Simulation summary

Q: What does rev-vdW-DF2 give for a free-standing 2D crystal of BiSbSeTe2 (space group Pm) (thickness 1 layer) (remark: doubtful)?
A: The hole conductivity effective mass (directional harmonic mean) is 0.445 m₀.

Q: What does DFT (r2SCAN) give for RhCaNa2Si (space group P4/nmm)?
A: The ρ is 2.65 g/cm3, the signed distance to the hull of all other phases (positive above) is 21 meV per atom, the cohesive energy (E_coh) is 3.39 eV per atom and the D(E_F) is 0.38 per eV per atom.